Formula & Symmetry & Functional & Co-3d N(E$_F$) per eV per Co atom & Ru-4d N(E$_F$) per eV per Ru atom \\
\hline
Co$_7$Ru & Fm-3m & DFT (r2SCAN) & 0.55 & 0.50 \\